{"compound": "MnSnF6", "space_group": "R-3", "method": "r2SCAN+U", "volume of the unit cell (hexagonal axes, Z = 3) [Å³]": 346.8}
{"compound": "Hf2CoAs", "space_group": "P21/m", "method": "r²SCAN", "cell volume (8 atoms) [Å³]": 137.0}
{"compound": "B1 indium(III) nitride", "method": "GGA-PBE", "unit cell volume (Z = 4) [Å³]": 105.8, "volume per atom [Å³]": 13.23}
{"compound": "WO3", "space_group": "Aea2", "method": "HSE06", "unit cell volume (96 atoms) [Å³]": 1345}
{"compound": "strontium dihydride (SrH2)", "space_group": "Fm-3m, no. 225", "method": "r²SCAN", "volume of the unit cell (Z = 4) [Å³]": 201.4}
{"compound": "In4AgTa5", "space_group": "P4/mmm, no. 123", "method": "PET-OMAD-S (machine-learned potential)", "volume of the conventional unit cell (Z = 1) [Å³]": 184.3}
{"compound": "anti-Ruddlesden-Popper Ba4Sb2O", "space_group": "I4/mmm", "method": "r2SCAN+rVV10", "cell volume (14 atoms) [Å³]": 502.2}
{"compound": "RhIr", "space_group": "Pmmn, no. 59", "method": "SevenNet-l3i5 (machine-learned potential)", "unit cell volume [Å³]": 57.75, "number of atoms in the cell": 4}
{"compound": "AgW3", "space_group": "R-3m, no. 166", "method": "MACE-MPA-0 (machine-learned potential)", "cell volume (hexagonal axes) [Å³]": 191.6, "number of formula units Z": 3}
{"compound": "Ni3GdB", "space_group": "Pm-3m, no. 221", "method": "MACE-MPA-0 (machine-learned potential)", "cell volume [Å³]": 65.83, "number of formula units Z": 1, "volume per atom [Å³]": 13.17}
{"compound": "MoThC2", "space_group": "Pnma, no. 62", "method": "r²SCAN", "conventional cell volume [Å³]": 227.5, "number of atoms in the cell": 16}
{"compound": "Rb2In2PoTe", "space_group": "P-1", "method": "GGA-PBEsol", "volume of the conventional unit cell (Z = 2) [Å³]": 475.2}